First-principles data

[MS-B86bl] Cu5Ni3 intermetallic in Cmmm: calculated band-gap energy = 0.00 eV
[HSE06+D3] Cu2SnCl6 in R3, sheet, 2 layers: calculated band-gap energy = 2.40 eV
[HSE06] LuRhF7 in P21: calculated band-gap energy = 2.27 eV
[DD-RSH-CAM with spin-orbit coupling] B1 RbF, on the r2SCAN structure: calculated band-gap energy = 11.77 eV; vs lab value: band gap = 10.3 eV (rock salt, mostly low-temperature values)